{"compound": "KNb4O5F", "space_group": "P4/mmm", "method": "r2SCAN meta-GGA", "electric field gradient (EFG) V_zz at potassium nuclei [×10²¹ V/m²]": -1.07, "EFG asymmetry parameter η at the K site": 0.00, "modulus of the potassium nuclear quadrupole coupling e²Qq/h [MHz]": 1.56, "highest-frequency K NQR line [MHz]": 0.779, "electric field gradient (EFG) V_zz at fluorine nuclei [×10²¹ V/m²]": 8.48, "EFG asymmetry parameter η at the F site": 0.00}
{"compound": "InGa₃Al₃As₇ (indium gallium aluminum arsenide)", "space_group": "R3m, rhombohedral", "system": "-0.75% biaxial strain parallel to (0001)", "method": "r2SCAN meta-GGA", "CBM effective mass [m0]": 0.08}
{"compound": "Mg₈Ni₂Pd intermetallic", "space_group": "C2/m, monoclinic", "method": "r2SCAN meta-GGA", "ΔE_f [eV per atom]": -0.16}
{"compound": "ZnCo₃O₇ (zinc cobalt oxide)", "space_group": "R-3, rhombohedral", "system": "at 600 kelvin", "method": "r2SCAN+U", "single-grain lattice thermal conductivity κ_l (a axis, 100 nm grain) [W/m-K]": 8.9, "lattice thermal conductivity κ_L of an individual 100 nm crystallite along the b axis [W/m-K]": 8.9, "κ_L along c in a single 100 nm grain [W/m-K]": 2.0}
{"compound": "Ba₂AgIn₃Sn₄ intermetallic", "space_group": "P-4m2, tetragonal", "method": "r2SCAN meta-GGA", "R(450 nm) [%]": 58, "R(550 nm) [%]": 56, "R(633 nm) [%]": 58, "R(650 nm) [%]": 58}
{"compound": "NaCeO₂ (sodium cerium oxide)", "space_group": "I4₁/amd, tetragonal", "method": "r2SCAN+U", "average volume of sodium atoms by Bader partitioning [Å^3]": 8.9, "average volume of cerium atoms by Bader partitioning [Å^3]": 18.5, "average volume of oxygen atoms by Bader partitioning [Å^3]": 17.7}
{"compound": "Gd3AgSiS7", "space_group": "P63", "method": "r2SCAN meta-GGA", "Ag 4d orbital occupancy per atom": 9.7, "barycentre of the filled part of the Ag 4d band referenced to the valence band edge E_v [eV]": -3.90, "Gd 5d orbital occupancy per atom": 1.8, "Gd 4f orbital occupancy per atom": 7.1, "barycentre of the filled part of the Gd 4f band referenced to the valence band edge E_v [eV]": -4.71, "Si 3p orbital occupancy per atom": 2.2}
{"compound": "TaNbMoPd intermetallic", "space_group": "F-43m, cubic", "method": "mBEEF", "average DOS within approximately ±0.2 eV of the Fermi level [states/eV per atom]": 1.076, "average band velocity magnitude at E_F [10⁵ m/s]": 3.589}
{"compound": "La₂Au₃InGa₄ intermetallic", "space_group": "P-4m2, tetragonal", "method": "r2SCAN meta-GGA", "R(450 nm) [%]": 52, "R(550 nm) [%]": 53, "R(633 nm) [%]": 54, "R(650 nm) [%]": 54}
{"compound": "largely disordered Zn3Ir on amorphous ZrO2 with 7 O/nm² between them", "method": "r2SCAN with HSE06 band edges", "remark": "a learned potential made the glass; doubtful", "Schottky barrier height for holes [eV]": 3.184}
{"compound": "La6Bi2Sb3Se", "space_group": "C2/m", "system": "(001) surface, ending in half a plane of Se over La", "method": "r2SCAN+rVV10", "specific surface energy [J m-2]": 1.21}
{"compound": "BaRh4Bi12", "space_group": "Im-3", "method": "r2SCAN+rVV10", "rigidity modulus [GPa]": 36.8, "Young's modulus (Y) [GPa]": 95.9, "negative ratio of transverse to axial strain": 0.30, "ρ_calc [g/cm3]": 10.9, "bulk modulus of elasticity [GPa]": 80.2, "A^U": 0.49}
{"compound": "Ta₂Se/monolayer ZrS₃", "method": "r2SCAN+rVV10", "unrelaxed work of separation W_sep [J m-2]": 0.357, "interlayer distance [Å]": 3.274, "WF of the contact [eV]": 3.772, "VL shift on addition of the two-dimensional layer [eV]": 0.996}
{"compound": "MgMnSnS₄ (magnesium manganese tin sulfide)", "space_group": "Imma, orthorhombic", "method": "r2SCAN meta-GGA", "electric field gradient (EFG) V_zz at magnesium nuclei [×10²¹ V/m²]": -0.71, "EFG asymmetry parameter η at the Mg site": 0.72, "modulus of the magnesium nuclear quadrupole coupling e²Qq/h [MHz]": 3.40, "highest-frequency Mg NQR line [MHz]": 0.942, "electric field gradient (EFG) V_zz at manganese nuclei [×10²¹ V/m²]": 1.50, "EFG asymmetry parameter η at the Mn site": 0.01}
{"compound": "MgIr₂Ga₃ intermetallic", "space_group": "Cmmm, orthorhombic", "method": "r2SCAN meta-GGA", "⟨q_Bader⟩(Mg) [e]": 1.55, "⟨q_Bader⟩(Ir) [e]": -1.60, "⟨q_Bader⟩(Ga) [e]": 0.55}
{"compound": "BaSi₂ (barium silicide)", "space_group": "R-3m, rhombohedral", "system": "Sr substituting for Ba (Sr_Ba), 1/8 substitution", "method": "DFT (PBEsol)", "substitution energy [eV]": -0.05}
{"compound": "Hf(0001)/monolayer InSe", "method": "r2SCAN+rVV10", "remark": "the sheet didn't stay whole", "unrelaxed work of separation W_sep [J m-2]": 4.758, "interlayer distance [Å]": 1.989, "WF of the contact [eV]": 4.564, "VL shift on addition of the two-dimensional layer [eV]": 0.394}
{"compound": "BaSr₃O₄ (barium strontium oxide)", "space_group": "Cmmm, orthorhombic", "method": "r2SCAN meta-GGA", "phonon contribution to the Helmholtz free energy (T = 50 K) [meV/atom]": 37, "phonon contribution to the Helmholtz free energy (T = 100 K) [meV/atom]": 35, "phonon contribution to the Helmholtz free energy (T = 200 K) [meV/atom]": 19, "phonon contribution to the Helmholtz free energy (T = 298 K) [meV/atom]": -8, "phonon contribution to the Helmholtz free energy (T = 600 K) [meV/atom]": -129, "phonon contribution to the Helmholtz free energy (T = 1000 K) [meV/atom]": -350}
{"compound": "RhCaO₆I", "space_group": "P312, trigonal", "method": "AM05", "lowest zone-center optical phonon frequency (negative if imaginary) [cm⁻¹]": 171.2, "mean clamped-ion dielectric constant": 5.955, "directionally averaged long-wavelength refractive index": 2.440, "refractive index difference n_e − n_o": -0.822}
{"compound": "MgK₂H₃F", "space_group": "Immm, orthorhombic", "system": "-1% biaxial strain parallel to (001)", "method": "r2SCAN+D3(BJ)", "lowest zone-center optical phonon frequency (negative if imaginary) [cm⁻¹]": 118.5, "mean clamped-ion dielectric constant": 2.644, "directionally averaged long-wavelength refractive index": 1.626}
{"compound": "NiAgCu₃ intermetallic", "space_group": "Imm2, orthorhombic", "method": "AM05", "average DOS within approximately ±0.2 eV of the Fermi level [states/eV per atom]": 0.444}
{"compound": "TiKPSe₅", "space_group": "C2/m, monoclinic", "method": "r2SCAN+rVV10", "energy offset between the first and second valence bands [eV]": 0.08}
{"compound": "FeHgSn₂ intermetallic", "space_group": "P-6m2, hexagonal", "method": "r2SCAN meta-GGA", "ΔE_f [eV per atom]": 0.12}
{"compound": "WRu₃ intermetallic", "space_group": "P6₃/mmc, hexagonal", "method": "PBEsol + spin-orbit coupling", "ħω_max [meV]": 33}